1. PtCuGa4 [P4/mmm]: r2SCAN density ρ 8.93 g/cm³, energy relative to the most stable decomposition products -2 meV atom⁻¹, cohesive energy 3.85 eV atom⁻¹, D(EF) 0.33 per eV per atom
2. InTaO4 [C2/c]: r2SCAN density ρ 8.48 g/cm³, energy relative to the most stable decomposition products 84 meV atom⁻¹, cohesive energy 6.14 eV atom⁻¹
3. AlVO5B [Cmc2_1]: r2SCAN+U density ρ 3.77 g/cm³, energy relative to the most stable decomposition products 141 meV atom⁻¹
4. BiB2S4 [P4/nnc]: r2SCAN density ρ 4.29 g/cm³, energy relative to the most stable decomposition products -7 meV atom⁻¹, cohesive energy 4.26 eV atom⁻¹
5. amorphous Te-Sb (22 at.% Sb, balance Te): r2SCAN+rVV10 (remark: a learned potential made the glass) density ρ 5.897 g/cm³, Young modulus 20.910 GPa, CN_avg 2.523, average bond length d_avg 2.899 Å, formation energy per atom (E_form) 0.054 eV atom⁻¹
6. NbNi2O5 [Pbca]: r2SCAN+U density ρ 5.70 g/cm³, energy relative to the most stable decomposition products 50 meV atom⁻¹
7. SnMg3P2Se2 [Pmc2_1]: r2SCAN+rVV10 density ρ 3.37 g/cm³, energy relative to the most stable decomposition products 19 meV atom⁻¹, cohesive energy 3.60 eV atom⁻¹
8. RuTiS3 [P6_322]: r2SCAN+rVV10 density ρ 5.07 g/cm³, energy relative to the most stable decomposition products 132 meV atom⁻¹, cohesive energy 5.20 eV atom⁻¹, D(EF) 0.46 per eV per atom
9. CdBa2SbO6 [Fm-3m]: r2SCAN density ρ 6.73 g/cm³, energy relative to the most stable decomposition products 55 meV atom⁻¹, cohesive energy 4.57 eV atom⁻¹, D(EF) 0.62 per eV per atom
10. amorphous Sn76Zr14In10 oxide: r2SCAN+rVV10 (remark: a learned potential made the glass) density ρ 6.419 g/cm³, Young modulus 130.189 GPa, average cation coordination 5.985, average bond length d_avg 2.090 Å, formation energy per atom (E_form) -2.009 eV atom⁻¹
11. amorphous SiCaON (24.3 at.% Si, 14.9 at.% Ca, 55.3 at.% O and 5.5 at.% N): r2SCAN+rVV10 (remark: a learned potential made the glass) density ρ 2.784 g/cm³, Young modulus 81.251 GPa, average cation coordination 4.811, average bond length d_avg 2.013 Å, formation energy per atom (E_form) -2.956 eV atom⁻¹
12. Ca3Ir4Ge13 [Pm-3n]: r2SCAN density ρ 8.24 g/cm³, energy relative to the most stable decomposition products 35 meV atom⁻¹, cohesive energy 4.68 eV atom⁻¹, D(EF) 0.35 per eV per atom
13. amorphous Sb22Ge20Se43S15: r2SCAN+rVV10 (remark: a learned potential made the glass) density ρ 4.587 g/cm³, Young modulus 19.717 GPa, CN_avg 2.670, average bond length d_avg 2.496 Å, formation energy per atom (E_form) -0.185 eV atom⁻¹
14. Cs2HgCdF6 [Fm-3m]: r2SCAN density ρ 6.19 g/cm³, energy relative to the most stable decomposition products 1 meV atom⁻¹, cohesive energy 3.28 eV atom⁻¹
15. amorphous Sb-Se-S (36 at.% Se and 24 at.% S, balance Sb): r2SCAN+rVV10 (remark: a learned potential made the glass) density ρ 4.755 g/cm³, Young modulus 19.110 GPa, CN_avg 2.503, average bond length d_avg 2.582 Å, formation energy per atom (E_form) -0.206 eV atom⁻¹
16. Ga2AlCa [Cmcm]: r2SCAN density ρ 4.263 g/cm³, avg. NN distance rNN 2.753 Å, a-axis length 4.347 Å, b lattice parameter 11.01 Å, c-axis lattice parameter 6.724 Å, average distance from the Al site to its 9 nearest neighbors 2.891 Å
17. CuRu2Ti3 [I4/mmm], I4/mmm ordering, 56% unlike pairs: r2SCAN density ρ 7.848 g/cm³, avg. NN distance rNN 2.647 Å, a-axis length 4.336 Å, c-axis lattice parameter 18.42 Å
18. Sr2RhHfO6 [C2/m]: r2SCAN density ρ 7.16 g/cm³
19. VK2F5 [P4/mmm]: r2SCAN density ρ 2.69 g/cm³, energy relative to the most stable decomposition products 16 meV atom⁻¹
20. Al2GaCuO5 [Pmmm]: r2SCAN density ρ 4.50 g/cm³, energy relative to the most stable decomposition products 155 meV atom⁻¹, cohesive energy 5.49 eV atom⁻¹
21. ZnMg3Ba2Ge4 [P-4m2]: r2SCAN density ρ 4.89 g/cm³
22. InAl3S4F4 [P3m1]: HSE06+D3 density ρ 2.756 g/cm³, avg. NN distance rNN 1.917 Å, a-axis length 7.423 Å, first-shell ⟨d⟩ at the In site 1.981 Å
23. Ba5Pa3O12 [P21/c]: r2SCAN density ρ 7.21 g/cm³, energy relative to the most stable decomposition products 11 meV atom⁻¹, cohesive energy 6.66 eV atom⁻¹, D(EF) 0.71 per eV per atom
24. rock-salt ScSe [Fm-3m], -1% (001) biaxial strain: r2SCAN density ρ 5.148 g/cm³, avg. NN distance rNN 2.703 Å, shortest Sc–X distance (X in the first shell) 2.703 Å, first-shell Sc bond distance (max.) 2.736 Å, strain perpendicular to the (001) plane 0.220 %